r2SCAN+rVV10 run on orthorhombic BrClIn2 in #38 finished: bulk interlayer spacing = 6.05 Å, shortest interatomic distance between layers = 3.40 Å